Calculated properties

orthorhombic In5P3As2 in Imm2, No. 44
functional: DFT-r2SCAN
unit cell volume (20 atoms): 536.3 Å³

tetragonal InGaAl2P4 in I-42m, No. 121
functional: MACE-MPA-0 (machine-learned potential)
unit cell volume: 354.8 Å³
number of atoms in the cell: 16

monoclinic Te5Se in C2, No. 5
functional: PET-OMat-S+D3(BJ) (machine-learned potential)
unit cell volume: 373.0 Å³
number of atoms in the cell: 12
volume per atom: 31.09 Å³

monoclinic Rh3Pt6Zn2Cd in C2/m, No. 12
functional: HSEsol
unit cell volume: 343.1 Å³
number of formula units Z: 2

trigonal S in P3_121, No. 152
functional: DFT-PBE
remark: doubtful
unit cell volume: 97.00 Å³
number of atoms in the cell: 3

orthorhombic SnSi2O6 in C222, No. 21
functional: DFT-PBEsol
unit cell volume: 289.0 Å³
number of atoms in the cell: 18
volume per atom: 16.06 Å³

antifluorite Mg2C
functional: PET-MAD-S 1.6+D3(BJ) (machine-learned potential)
unit cell volume: 157.7 Å³
number of atoms in the cell: 12

orthorhombic Co3O5F in Pmn2_1, No. 31
functional: r2SCAN+U
unit cell volume: 157.5 Å³
number of atoms in the cell: 18

monoclinic C15H12ClN3O5 in P2_1, No. 4
functional: r2SCAN+rVV10
unit cell volume (Z = 2): 705.6 Å³
volume per atom: 9.800 Å³

cubic Cu3As in Pm-3m, No. 221
functional: DFT-PBEsol
unit cell volume (4 atoms): 91.40 Å³

rhombohedral MgGeN2 in R3m, No. 160
functional: DFT-r2SCAN
unit cell volume (hexagonal axes, Z = 3): 143.1 Å³

Tm2C2Te in C2/c
functional: r2SCAN+rVV10
unit cell volume (Z = 4): 376.8 Å³

orthorhombic La4RuSn8 in Pmm2, No. 25
functional: DFT-r2SCAN
unit cell volume (Z = 1): 370.5 Å³

bct Sn in I4/mmm, No. 139
functional: DFT-r2SCAN
unit cell volume: 54.15 Å³
number of atoms in the cell: 2

tetragonal Sc5As4Se in I4/m, No. 87
functional: PET-OMat-S (machine-learned potential)
unit cell volume (Z = 2): 413.1 Å³

tetragonal LaPtAs in I4_1md, No. 109
functional: DFT-r2SCAN
unit cell volume: 272.9 Å³
number of formula units Z: 4